Calculated properties

- LaScSe2(11-20) slab in R-3m, no. 166, slab thickness = 15.9 Å: r2SCAN N(E) within ~0.2 eV of E_F 0.652 states/eV per atom
- antiferrodistortive strontium titanate, holes: HSE06 + SOC maximum power factor divided by relaxation time at 300 K 33 ×10¹⁰ W/(m K² s), maximum power factor divided by relaxation time at 600 K 69 ×10¹⁰ W/(m K² s), maximum power factor divided by relaxation time at 900 K 92 ×10¹⁰ W/(m K² s)
- BaPtIn2Sn in I4mm, no. 107: r2SCAN DOS(E_F) (with SOC) 0.43 per eV per atom
- C12H17ClFNO in P21, no. 4: r2SCAN+rVV10 rate of change of the band gap with pressure -88.5 meV/GPa, calculated derivative of the band gap with respect to ln V 1.26 eV, calculated hydrostatic deformation potential of the lowest direct gap (dE/d ln V) 1.23 eV, K 14.3 GPa
- SrIn2Se2S2 in Cccm, no. 66: r2SCAN+rVV10 electron density-of-states effective mass 0.30 m0, N_C (300 K) 4.1e+18 cm^-3, energy separation to the next conduction band 0.76 eV, effective mass (holes) 0.93 m0, hole DOS mass m_dh 1.8 m0, effective density of states for holes at T = 300 K 6.2e+19 cm^-3
- C12H11NO2S in P-1: r2SCAN+rVV10 shear modulus of elasticity 4.5 GPa, modulus of elasticity in tension 11.9 GPa, Poisson's ratio 0.31, calculated density 1.39 g/cc, K 8.8 GPa, universal elastic anisotropy index 11
- Sr3Pd2Ga3 in Cmcm, no. 63: r2SCAN bare conduction-electron plasma energy E_p 3.21 eV, smallest eigenvalue of the unscreened plasma frequency tensor 1.62 eV, lowest-energy plasmon 11.17 eV, −Re(ε)/Im(ε) at a wavelength of 633 nm 0.53, solar energy absorption of an opaque layer 36 %, visible light transmittance of a 10 nm film 39 %
- ZrRh2 in C2/m: r2SCAN reflectance at 450 nm 54 %, reflectance at 550 nm 53 %, reflectance at 633 nm 53 %, reflectance at 650 nm 53 %
- Zr3Ti2Si3 in P63/mcm, no. 193: the RPA on formation and cohesion (on r2SCAN's orbitals) E_coh (RPA) 5.90 eV atom⁻¹
- sodium indium tungstate in P-3m1, no. 164: PBEsol second-order elastic constant C13 22.22 GPa, second-order elastic constant C33 41.72 GPa, second-order elastic constant C44 7.86 GPa, Poisson's ratio (Hill) 0.350, isotropic aggregate V_P 3.353 km s⁻¹, polycrystalline shear wave velocity 1.609 km s⁻¹
- O3-sodium cobalt oxide in R-3m, no. 166, absolute temperature 600 K: r2SCAN+U κ_lat 17 W/m·K, lattice thermal conductivity κ_l in the absence of isotopic disorder 17 W/m·K, κ_lat (grain size 100 nm) 14 W/m·K, lattice heat diffusivity 4.2 mm²/s, isochoric heat capacity Cv 4.08 MJ/(m³ K), heat-capacity-weighted anharmonic phonon linewidth as a percentage of frequency 1.9
- Ge (110) [Fd-3m] on a MgSiAs2 (110) [I-42d] substrate, fit 3: r2SCAN+rVV10 with dielectric-dependent hybrid r2SCAN band edges (remark: this method missed its lab check) valence band discontinuity ΔE_v (positive if higher in Ge) 1.18 eV, conduction band discontinuity ΔE_c (positive if higher in Ge) -0.19 eV
- Bi2Se2Cl7 in P4/n: r2SCAN+D4 magnetic moment 0.00 μB per atom
- NaTl2SbS4 in Pmn21, no. 31: r2SCAN+rVV10 minimum antimony–sulfur bond distance d_min 2.33 Å, minimum sodium–sulfur bond distance d_min 2.74 Å, minimum thallium–sulfur bond distance d_min 2.88 Å
- Cr(SO4)F in C2/c, no. 15, absolute temperature 600 K: r2SCAN+U phonon frequency below which 50% of the heat is carried 79 1/cm, phonon frequency below which 90% of the heat is carried 385 1/cm
- Mo0.25W0.75S2 on WTeSe: r2SCAN+rVV10 with HSE06 band edges (remark: this method failed a lab check: barrier for holes) valence band discontinuity ΔE_v (positive if higher in WTeSe) 0.568 eV